First-principles data

Calculations on RhS₄ (P2₁/c) with r2SCAN+rVV10 yield a Vzz(Rh) of -5.27 ×10²¹ V/m² and an asymmetry parameter η of the Rh EFG tensor of 0.37.

With r²SCAN, we obtain for Rb4PrAc3O8 (R-3m) (remark: 4f levels left out) an E above hull of 5 meV per atom, a ρ of 6.42 g/cm^3 and a heat of formation with spin-orbit effects included of -2.728 eV per atom.

Calculations on K₂NaRhF₆ (Fm3̄m) with r²SCAN yield a slope of Eg versus pressure of 27.5 meV/GPa, a calculated hydrostatic deformation potential of the gap (dE_g/dlnV) of -1.43 eV, a calculated logarithmic volume derivative of the minimum direct bandgap of -1.43 eV and a bulk modulus of elasticity of 52.0 GPa.

Calculations on TlScIn2Br6 (R-3) with r2SCAN+rVV10 yield an electron density-of-states effective mass of 1.1 m0, a CB effective density of states at 300 K of 3e+19 per cm³, a splitting between the lowest and second-lowest conduction bands of 0.18 eV, a hole effective mass mp* of 3.9 m0, a hole DOS effective mass of 7.1 m0 and a Nv at 300 K of 4.7e+20 per cm³.